Simulation summary

When amorphous Sn63Zn26In11 oxide is calculated with r²SCAN+rVV10 (remark: a learned potential made the glass; this method failed its lab check; its conductivities tend to be low), the κAF at 600 K is 0.926 W/m·K.
When CeFe3B2 [Cmmm] is calculated with DFT-r2SCAN, the formation energy is -0.18 eV atom⁻¹.